r²SCAN gives Sr3Sn2O7 (Cmcm) an E_form of -2.6 eV per atom. r²SCAN gives Y2AuMg (Fm-3m, no. 225) an E_form of -0.5 eV per atom.